{"compound": "ZnCd₃Te₄", "space_group": "No. 25", "method": "PET-MAD-S 1.6 (machine-learned potential)", "cell volume V [Å³]": 267.2, "number of formula units Z": 1}
{"compound": "CrB₄", "space_group": "No. 71", "method": "r2SCAN+rVV10", "volume of the unit cell (Z = 2) [Å³]": 73.38, "volume per atom [Å³]": 7.338}
{"compound": "Zr₂N₂Se", "space_group": "No. 194", "method": "r2SCAN", "unit cell volume (Z = 2) [Å³]": 153.2}
{"compound": "2H-SiGe", "method": "GFN1-xTB (tight binding)", "unit cell volume (4 atoms) [Å³]": 92.64}
{"compound": "Ga₅PtSc₃", "space_group": "No. 189", "method": "PBEsol", "cell volume V [Å³]": 153.6, "number of formula units Z": 1}
{"compound": "Np3O8", "space_group": "Cmmm", "method": "r2SCAN+U", "cell volume [Å³]": 331.8, "number of formula units Z": 2}
{"compound": "ZrHf₂GeO₈", "space_group": "No. 65", "method": "MACE-MPA-0 (machine-learned potential)", "cell volume V [Å³]": 290.4, "number of formula units Z": 2}
{"compound": "Nb₂AsP", "space_group": "No. 8", "method": "PET-MAD-S 1.6 (machine-learned potential)", "volume of the unit cell [Å³]": 268.1, "number of formula units Z": 4, "volume per atom [Å³]": 16.75}
{"compound": "AgAuSc", "space_group": "No. 123", "method": "N12", "cell volume V (6 atoms) [Å³]": 108.7}
{"compound": "Ge₂ClF₃", "space_group": "No. 19", "method": "r2SCAN+rVV10", "conventional cell volume (Z = 4) [Å³]": 442.1}
{"compound": "KHBr2", "space_group": "P63/mmc", "method": "MACE-MPA-0+D3(BJ) (machine-learned potential)", "volume of the unit cell (Z = 2) [Å³]": 282.8, "volume per atom [Å³]": 35.35}
{"compound": "MgSnBi2", "space_group": "R3m", "method": "PBE", "cell volume (hexagonal axes) [Å³]": 393.1, "number of formula units Z": 3, "volume per atom [Å³]": 32.76}
{"compound": "HgBaGe", "space_group": "No. 187", "method": "r2SCAN", "volume of the conventional unit cell [Å³]": 91.71, "number of atoms in the cell": 3}
{"compound": "Cs2SnCl3Br", "space_group": "I4mm", "method": "PBEsol", "cell volume V [Å³]": 530.8, "number of formula units Z": 2, "volume per atom [Å³]": 37.92}
{"compound": "AlY₃N₄", "space_group": "No. 160", "method": "MS-PBEl", "unit-cell volume (hexagonal axes, Z = 3) [Å³]": 394.7}
{"compound": "CoPd5Si2", "space_group": "Pmc21", "method": "r2SCAN", "conventional cell volume (Z = 2) [Å³]": 225.8}
{"compound": "WSiC2", "space_group": "Pmc21", "method": "SevenNet-0 (machine-learned potential)", "unit-cell volume [Å³]": 87.40, "number of atoms in the cell": 8}
{"compound": "Ti₁₁Zr₂Hf₂Cs₈GeO₃₅Te", "space_group": "No. 1", "method": "r2SCANh", "unit cell volume [Å³]": 1082, "number of formula units Z": 1}
{"compound": "TiCu₄S₄", "space_group": "No. 121", "method": "r2SCANh", "volume of the conventional unit cell [Å³]": 310.9, "number of atoms in the cell": 18, "volume per atom [Å³]": 17.27}
{"compound": "Pt₆FeTi", "space_group": "No. 123", "method": "r2SCAN", "unit cell volume [Å³]": 118.8, "number of formula units Z": 1}
{"compound": "TiCoGa5", "space_group": "Cmmm", "method": "r2SCAN", "cell volume V (Z = 4) [Å³]": 422.2}
{"compound": "In2Al3P4As", "space_group": "Imm2", "method": "r2SCAN", "unit cell volume (20 atoms) [Å³]": 457.9}
{"compound": "Mo₂TiSb", "space_group": "No. 131", "method": "r2SCAN", "volume of the conventional unit cell (Z = 2) [Å³]": 132.7, "volume per atom [Å³]": 16.58}
{"compound": "Au₄Hf", "space_group": "No. 69", "method": "r2SCAN", "unit-cell volume [Å³]": 363.3, "number of atoms in the cell": 20}
{"compound": "VPdTe4", "space_group": "Cm", "method": "rVV10", "conventional cell volume [Å³]": 319.5, "number of atoms in the cell": 12, "volume per atom [Å³]": 26.62}
{"compound": "Sn₂InI₅", "space_group": "No. 140", "method": "HSEsol", "cell volume (Z = 4) [Å³]": 1132, "volume per atom [Å³]": 35.37}
{"compound": "AlGa₃Sb₄", "space_group": "No. 8", "method": "SevenNet-l3i5+D3(BJ) (machine-learned potential)", "cell volume V (16 atoms) [Å³]": 449.0}
{"compound": "SnZrSe₄", "space_group": "No. 65", "method": "r2SCAN", "volume of the conventional unit cell (12 atoms) [Å³]": 325.0}
{"compound": "Sn₂GeC", "space_group": "No. 122", "method": "r2SCAN", "volume of the conventional unit cell (Z = 4) [Å³]": 345.3, "volume per atom [Å³]": 21.58}
{"compound": "Ga₂IrRhSr", "space_group": "No. 129", "method": "r2SCAN", "conventional cell volume [Å³]": 190.0, "number of formula units Z": 2}
{"compound": "ReMo₃S₈", "space_group": "No. 187", "method": "PBE+D3(BJ)", "cell volume V (12 atoms) [Å³]": 205.7, "volume per atom [Å³]": 17.14}
{"compound": "Ga₄InAs₃Sb₂", "space_group": "No. 8", "method": "PBE", "cell volume (20 atoms) [Å³]": 546.8, "volume per atom [Å³]": 27.34}